First-principles data

ordered SnTe₀.₂Se₀.₈ in C2/m by r2SCAN+SOC (remark: The undoped crystal's own electrons and holes change the coefficient by 10 μV/K or more up to 10¹⁸ per cm³ at 300 K, up to 10¹⁹ at 600 K and up to 10²⁰ at 900 K, and the second set's often at heavier doping and lower temperature too. Those values, of which some even have their sign reversed, hang on the gap, and on giving electrons and holes the same relaxation time. r2SCAN usually makes a gap too narrow. HSE06 gives these bands a gap of 0.14 eV) → intrinsic S at 300 K -80 μV/K, intrinsic S at 600 K -28 μV/K, intrinsic S at 900 K 1 μV/K
Hg₂TcF₅ in C2/m by r2SCAN+rVV10 → minimum Tc–F interatomic distance 1.91 angstrom, minimum Hg–F interatomic distance 2.54 angstrom
Cd₇S₃SeTe₃ in R3m, neutral tellurium-site vacancy (V_Te) (site 1 of 3), 42-atom supercell, referenced to the pure elements by DFT (r2SCAN) → E_f 2.3 eV
NaLi₂AsS₄ in I-42m by r2SCAN+SOC → Eg (r2SCAN+SOC) 2.25 eV
Ba₅CaTe₆(010) surface in C2/m, terminated by 2 Ba, with 2 Te beneath, from the bulk band edges by hybrid DFT (HSE06) → E_vac − E_VBM 4.5 eV
amorphous Zr83Ba17 oxide by r2SCAN+rVV10 (remark: a learned potential made the glass) → material density 5.35 g/cc
ZnTa₂O₆ in P321 by hybrid DFT (HSE06) → high-frequency dielectric constant ε∞ 4.78, real part of the refractive index 2.19, Δn 0.105, reflectance in the transparent region below the gap 0.139, electronic polarizability αe 13.3 Å³ per formula unit
SrPdF₅ in C2/c by hybrid DFT (HSE06) → computed electronic band gap 2.9 eV
Ca₆In₂O(110) surface in Fm-3m, terminated by a half layer of Ca, with 2 Ca beneath by DFT (r2SCAN) → E_vac − EF 2.7 eV
ordered Cd₀.₅Zn₀.₅S in R3m by r2SCAN0 → computed electronic band gap 3.4 eV
La₂GeAs in Cmcm by r2SCAN+rVV10 → electric field gradient (EFG) Vzz at germanium nuclei -13.9 ×10²¹ V/m², electric field gradient asymmetry η at the germanium nucleus 0.23, magnitude of e²qQ/h at the Ge site 65.9 MHz, max. NQR freq. (Ge) 10.9 MHz, electric field gradient (EFG) Vzz at arsenic nuclei -1.64 ×10²¹ V/m², electric field gradient asymmetry η at the arsenic nucleus 0.13
Ag₈Ir(BC₄N₄)₇(CN)₄ in P1 by DFT (r2SCAN) → computed electronic band gap 3.4 eV